According to r²SCAN, orthorhombic Ti₃C₂N in Immm has a calculated density of 5.06 g/cm^3, a decomposition energy (negative if stable) of -4 meV/atom and a N(EF) of 0.25 per eV per atom.
At the r²SCAN level, rhombohedral CsI₂Cl in R3m shows a calculated density of 4.04 g/cm^3 and a cohesive energy Ec of 2.23 eV/atom.
According to r2SCAN+rVV10, melt-quenched amorphous La–Sr–Al–Si–O (19.5 at.% La, 12.5 at.% Sr, 5 at.% Al, 4.6 at.% Si and 58.4 at.% O) (remark: a learned potential made the glass) has a mass density (ρ) of 5.128 g/cm^3, a modulus of elasticity in tension of 71.770 GPa, a mean cationic coordination number ⟨CN⟩ of 5.898, an average nearest-neighbor bond length of 2.381 angstrom and an energy of formation from the elements of -3.426 eV/atom.
At the r²SCAN level, hexagonal Ga₃LaO₆ in P6₃/mmc shows a calculated density of 4.86 g/cm^3, a decomposition energy (negative if stable) of 259 meV/atom and a cohesive energy Ec of 5.22 eV/atom.